* Os2 Ta1 Zr1 (Fm-3m, cubic), compare: mixture: BEEF-vdW against the same mixture relaxed again BEEF-vdW decomposition energy ΔEd (compound minus competing-phase mixture) 64 meV atom⁻¹